PtCu₄O₅ [P2/m]; r2SCAN+U; cell volume (Z = 2) 225.0 Å³; volume per atom 11.25 Å³
NaV2O4 [C2/c]; r2SCANh; cell volume (Z = 4) 327.0 Å³
ZrAl₄C₄ [P3̄m1]; DFT (PBE); cell volume 215.0 Å³; number of formula units Z 2; volume per atom 11.94 Å³
Zn₂PdY₃ [P3̄m1]; DFT (PBEsol); cell volume (6 atoms) 128.5 Å³
RuInKH₆ [P312]; optB88-vdW; cell volume 116.9 Å³; number of formula units Z 1; volume per atom 12.99 Å³
Mo₂W₂Si₅Ge₃ [I4mm]; hybrid DFT (HSE06); cell volume 333.3 Å³; number of atoms in the cell 24
AuIn2Se4 [I-4]; r2SCAN+rVV10; cell volume 378.0 Å³; number of formula units Z 2
Ga₂TeSSe [Cc]; DFT (PBEsol); cell volume (20 atoms) 563.0 Å³
ZrSeS [P4̄m2]; DFT (PBEsol); cell volume (Z = 8) 572.7 Å³; volume per atom 23.86 Å³
platinum silicide (PtSi) [P6₃/mmc]; PET-OMAD-S (machine-learned potential); cell volume (4 atoms) 62.70 Å³
LiGdS2 [R-3m]; DFT (r2SCAN); cell volume (hexagonal axes, 12 atoms) 251.0 Å³
Nb₂Ta₂GeSi [P4mm]; HISS+SOC; cell volume 99.01 Å³; number of formula units Z 1; volume per atom 16.50 Å³
CsCl-type FeCo; SevenNet-l3i5 (machine-learned potential); cell volume 22.96 Å³; number of atoms in the cell 2
CuPt₂Ta [I4/mmm]; DFT (PBE); cell volume (8 atoms) 120.8 Å³
A15 Nb₃Si; DFT (r2SCAN); cell volume (Z = 2) 132.5 Å³; volume per atom 16.56 Å³
MoRu3Si2 [P4/mmm]; SG4; cell volume (6 atoms) 77.69 Å³; volume per atom 12.95 Å³
CaC₂O₄Cl₂ [Fdd2]; DFT (PBE); cell volume 1598 Å³; number of atoms in the cell 72
Ga₂BeS₄ [I4̄2m]; DFT (r2SCAN); cell volume 270.1 Å³; number of atoms in the cell 14
ReZrB₄ [Cmmm]; DFT (r2SCAN); cell volume 233.3 Å³; number of atoms in the cell 24
SnNaCsN₂ [P4̄m2]; DFT (PBEsol); cell volume (Z = 1) 107.5 Å³; volume per atom 21.50 Å³
InBPAs [Pmm2]; PET-OMAD-S (machine-learned potential); cell volume (Z = 1) 74.49 Å³
AlB2-type yttrium diboride [P6/mmm]; DFT (PBEsol); cell volume (Z = 1) 35.40 Å³; volume per atom 11.80 Å³
V₂CuS₄ [F4̄3m]; DFT (PBEsol); cell volume 892.6 Å³; number of atoms in the cell 56
Mo₂V [P3̄m1]; DFT (PBEsol); cell volume 43.49 Å³; number of atoms in the cell 3